When SrCaAg4Al4 in Imma is calculated with HSE06 hybrid DFT, the unit cell volume (40 atoms) is 866.1 Å³ and the volume per atom is 21.65 Å³.
We ran SevenNet-l3i5 (machine-learned potential) on PdCu$_5$ in R32 and found that its unit cell volume (hexagonal axes) is 225.2 Å³ and its number of formula units Z is 3.
When CaCN2 in R-3m is calculated with GGA-PBEsol, the unit cell volume (hexagonal axes, 12 atoms) is 170.8 Å³ and the volume per atom is 14.24 Å³.
When NiCu2In in P4/mmm is calculated with r2SCAN meta-GGA, the conventional cell volume is 53.38 Å³ and the number of atoms in the cell is 4.
When TaVSe5 in I4mm is calculated with PET-OMAD-S (machine-learned potential), the cell volume is 502.3 Å³, the number of atoms in the cell is 14 and the volume per atom is 35.88 Å³.
We ran MACE-MPA-0 (machine-learned potential) on Li2PbNb2O7 in I4/mmm and found that its unit cell volume (24 atoms) is 299.0 Å³ and its volume per atom is 12.46 Å³.
When Al$_{12}$Fe$_7$ in P$\bar{1}$ is calculated with GGA-PBEsol, the volume of the unit cell (Z = 1) is 248.7 Å³ and the volume per atom is 13.09 Å³.
When PbCdO$_2$ in P2$_1$/m is calculated with GGA-PBEsol, the volume of the unit cell is 149.6 Å³ and the number of atoms in the cell is 8.
When Ru$_2$Si in P$\bar{6}$2m is calculated with r2SCAN meta-GGA, the cell volume V (9 atoms) is 120.4 Å³.
When cubic CdSe in F$\bar{4}$3m is calculated with MACE-MPA-0 (machine-learned potential), the cell volume (8 atoms) is 242.4 Å³.
When SrTiIrGa in F-43m is calculated with GGA-PBEsol, the unit cell volume (Z = 4) is 280.4 Å³.
When CrSeF in I4$_1$md is calculated with GGA-PBE, the cell volume V is 455.3 Å³ and the number of atoms in the cell is 24.
We ran PET-MAD-S 1.6 (machine-learned potential) on AlIn$_5$P$_6$ in P$\bar{4}$m2 and found that its cell volume is 297.3 Å³ and its number of formula units Z is 1.
We ran PET-MAD-S 1.6 (machine-learned potential) on Ca$_2$BaI$_5$Br in Cm and found that its unit cell volume (Z = 2) is 797.5 Å³ and its volume per atom is 44.31 Å³.
When Cd$_2$K$_4$CS$_2$ in P4/mmm is calculated with revPBE, the unit cell volume (9 atoms) is 267.2 Å³.
We ran HISS on half-Heusler PtTiGe in F$\bar{4}$3m and found that its unit cell volume is 206.2 Å³ and its number of formula units Z is 4.
We ran HSE06 hybrid DFT on Ga$_2$VTa in Amm2 and found that its unit cell volume is 122.8 Å³ and its number of formula units Z is 2.
When NiNb$_2$Si$_2$ in P4/mbm is calculated with r2SCAN-L, the volume of the conventional unit cell (Z = 2) is 143.9 Å³.
When Ir$_3$Mo$_2$Hf$_3$ in P6$_3$/mcm is calculated with GGA-PBE, the cell volume (Z = 2) is 283.2 Å³.
When Ca$_4$GeSe$_5$ in I4 is calculated with HSE06 hybrid DFT, the volume of the conventional unit cell (Z = 2) is 516.5 Å³.
We ran r2SCAN meta-GGA on AgTe$_3$ in P2$_1$/c and found that its cell volume V (Z = 4) is 512.0 Å³.
We ran PET-OMAD-S (machine-learned potential) on Nb$_2$WZr$_2$C$_5$ in R$\bar{3}$m and found that its unit cell volume (hexagonal axes, 60 atoms) is 686.2 Å³ and its volume per atom is 11.44 Å³.
When Bi$_3$Al$_2$In in Imm2 is calculated with r2SCAN meta-GGA, the unit cell volume is 410.6 Å³ and the number of atoms in the cell is 12.
When Re2MoS5Se in Cm is calculated with HSE06+D3(BJ), the unit-cell volume is 307.2 Å³ and the number of atoms in the cell is 18.